Simulation summary

[r²SCAN with HSE06 band edges] Ba2BiTaO6 in C2/m, interstitial H, in the growth that favours it most (remark: The perfect crystal gains by a distortion that a defect or a carrier set off in another calculation, so it is probably unstable at 0 K, and these numbers are for the undistorted form): formation energy with Fermi level at valence band top (charge -1) = 4.14 eV
[DFT (r2SCAN)] orthorhombic Al2AgOCl5 in #61: electron mass (along b) = 0.50 m_e, electron mass (along a) = 0.51 m_e, electron mass (along c) = 0.52 m_e